Q: What does r2SCAN+rVV10 give for SnF3(100)/PbSe(100)?
A: The interface separation energy is 0.25 J/m², the shortest nearest-neighbour distance across the interface is 2.66 Å and the dipole-induced potential shift at the interface is 0.13 eV.

Q: What does HSE give for a Si-for-N substitution in AlN [#136] (remark: further charges may be stable)?
A: The charge-state transition level (+3/0) referenced to the VBM is 2.27 eV, the charge-state transition level (+3/0) under the CBM is 2.94 eV, the charge-state transition level (0/−1) referenced to the VBM is 2.99 eV and the charge-state transition level (0/−1) under the CBM is 2.22 eV.

Task: estimate the r2SCAN+rVV10 result for WO2Cl2 [Pmc21].
Answer: in-plane electron effective mass 0.50 mₑ, density of states effective mass for electrons 1.9 mₑ, effective DOS Nc (T = 300 K) 6.8e+19 per cm³, gap to the next-higher conduction band 0.19 eV, effective mass of holes 2.4 mₑ and in-plane hole mass 2.3 mₑ

Q: What does r²SCAN give for AuBe4Cu9Si4B2S20 [#82]?
A: The density is 4.04 g cm⁻³, the energy above the convex hull of competing phases is 44 meV atom⁻¹ and the cohesion energy is 4.22 eV/atom.

Task: estimate the r²SCAN result for Al2Fe6Y3 [#229].
Answer: local magnetic moment on Y -0.17 μB, local magnetic moment on Fe 2.57 μB and local magnetic moment on Al -0.12 μB

Q: What does r2SCAN+rVV10 give for TaTe3 [#11]?
A: The total DOS at the Fermi energy calculated with SOC is 0.28 per eV per atom.

Q: What does r²SCAN give for HgB4O7 [#31] (at 600 K)?
A: The median mean free path of heat-carrying phonons is 2.6 nm, the median vg of heat-carrying phonons is 2.7 km/s and the median lifetime of heat-carrying phonons is 0.87 ps.

Q: What does r²SCAN give for Zn6Mg5Sr3 [#71]?
A: The C44 is 22.4 GPa, the C55 is 40.6 GPa and the C66 is 20.5 GPa.

Task: estimate the r2SCAN+rVV10 shifted to the HSE06 gap result for C17H16N4 [#7].
Answer: refractive index in the long-wavelength limit 2.11, electronic part of the relative permittivity (εel) 4.46, long-wavelength Δn 0.968, birefringence at 589 nm 4.833 and direct absorption edge (α = 1 μm⁻¹) 1.86 eV

Task: estimate the vdW-DF-C09 result for NiHgC4N4S4 [#82].
Answer: total magnetic moment per atom 0.14 Bohr magnetons per atom

Task: estimate the GGA-PBEsol result for Hg2SnMg2S5 [#160] (at 4 GPa).
Answer: D(E) averaged from about 0.2 eV below to about 0.2 eV above EF 0.142 states/eV per atom

Q: What does r2SCAN with HSE06 band edges give for a F-for-Se substitution in sulvanite-type VCu3Se4?
A: The no-phonon line energy for electron trapping by the defect in charge state +1 is 1.11 eV, the dFC (electron capture, initial charge state +1) is 0.09 eV, the vertical emission energy for radiative electron capture by the +1 state is 1.02 eV and the photoluminescence linewidth at 300 K for recombination of a conduction-band electron with the defect in charge state +1 is 0.16 eV.

Task: estimate the r2SCAN+rVV10 result for the Mössbauer signal from 121Sb nuclei in Ag3Sb2F18 [#14].
Answer: Sb Mössbauer shift δ (w.r.t. InSb) 9.80 mm/s, signed quadrupole coupling constant (QCC) of Sb -4.39 mm/s, antimony electric field gradient (Vzz) 10.0 ×10²¹ V/m² and antimony electric field gradient (EFG) asymmetry parameter 0.33

Task: estimate the HSE result for MoAlO4 [#65].
Answer: calculated minimum direct band gap 1.98 eV

Task: estimate the r²SCAN result for Mg2Sc6O [#225].
Answer: d ln M/d ln V 2.06 and bulk modulus −V(∂P/∂V) 65.3 GPa

Q: What does r2SCAN with HSE06 band edges give for a Si-for-B substitution in GaAg2BSe4 [#82] (remark: further charges may be stable)?
A: The charge-state transition level (+1/−1) referenced to the VBM is 1.85 eV and the charge-state transition level (+1/−1) under the CBM is 0.08 eV.

Q: What does r²SCAN give for half-Heusler CoTiAs [#216]?
A: The largest linear electro-optic coefficient is 1.31 pm/V, the largest EO figure of merit n³r is 96.8 pm/V, the largest electro-optic n³r normalised to the permittivity along the field is 3.44 pm/V and the real part of the refractive index is 4.201.

Task: estimate the r²SCAN result for Ir7Pt [Fm-3m].
Answer: reflectance at a wavelength of 450 nm 75 %, reflectance at a wavelength of 550 nm 74 %, reflectance at a wavelength of 633 nm 76 % and reflectance at a wavelength of 650 nm 76 %

Q: What does HSE give for NiS2F2 [P-1]?
A: The calculated band gap Eg is 0.00 eV.

Task: estimate the r2SCAN with HSE06 band edges result for a N-for-O substitution in AgAsTeO6 [#163].
Answer: charge-state transition level (0/−1) referenced to the VBM 1.31 eV and charge-state transition level (0/−1) under the CBM 0.80 eV

Task: estimate the r²SCAN result for AlPtNiMn [#119].
Answer: ε2 at 0.5 eV excluding the intraband (Drude) term 29, ε2 at 0.75 eV excluding the intraband (Drude) term 20, ε2 at 1 eV excluding the intraband (Drude) term 15, ε2 at 1.25 eV excluding the intraband (Drude) term 11, ε2 at 1.5 eV excluding the intraband (Drude) term 12 and ε2 at 2 eV excluding the intraband (Drude) term 13

Task: estimate the r2SCAN+rVV10 result for C17H15N7O [P-1].
Answer: H–N nearest-neighbor distance 1.02 Å, C–H nearest-neighbor distance 1.08 Å, C–N nearest-neighbor distance 1.16 Å and C–O nearest-neighbor distance 1.23 Å

Q: What does r2SCAN and r2SCAN+rVV10 give for W3MoSe8 [P-6m2]?
A: The largest linear electro-optic coefficient is 0.10 pm/V, the largest EO figure of merit n³r is 5.54 pm/V and the largest electro-optic n³r normalised to the permittivity along the field is 0.37 pm/V.

Task: estimate the r²SCAN result for Sr2NF [#227].
Answer: C11 110 GPa, C12 38.0 GPa and C44 41.3 GPa

Task: estimate the GGA-PBEsol result for CoRb3H6 [#225] (+1.2% biaxial strain in the (111) plane).
Answer: atomic volume 15.2 Å^3/atom

Task: estimate the r²SCAN result for MnPb4Se2Te3 [#107] (remark: not the ground state).
Answer: atomic volume 31.1 Å^3/atom

Q: What does r²SCAN give for Ga2Ir2NiCrTi2 [#115]?
A: The saturation magnetization is 0.11 T and the spin polarisation at the Fermi level is 0.0 %.

Q: What does r²SCAN give for Y3Al3Ge2 [Cmcm]?
A: The real part of the relative permittivity at 633 nm is 5.0 and the imaginary relative permittivity (2nk) at 633 nm is 23.

Q: What does r²SCAN give for Sc4SiSb [#15]?
A: The total DOS at the Fermi energy calculated with SOC is 0.76 per eV per atom.

Q: What does r²SCAN give for SrMg3Zn3 [P63/m]?
A: The ε2 at 0.5 eV excluding the intraband (Drude) term is 113, the ε2 at 0.75 eV excluding the intraband (Drude) term is 89, the ε2 at 1 eV excluding the intraband (Drude) term is 52, the ε2 at 1.25 eV excluding the intraband (Drude) term is 42, the ε2 at 1.5 eV excluding the intraband (Drude) term is 31 and the ε2 at 2 eV excluding the intraband (Drude) term is 19.

Q: What does r2SCAN with HSE06 band edges give for Pt3Ni on amorphous HfO2 (remark: a learned potential made the glass; doubtful)?
A: The hole Schottky barrier is 2.898 eV.

Q: What does r2SCAN+U give for Mn2P2O7 [#14]?
A: The energy offset ΔE to the next same-spin valence band is 0.07 eV.